Simulation summary

1. tetragonal carbon dioxide (CO<sub>2</sub>) [No. 136]: mBEEF (remark: doubtful: it includes the strain energy of another functional's geometry) energy relative to the Pa-3 structure 7.68 meV/atom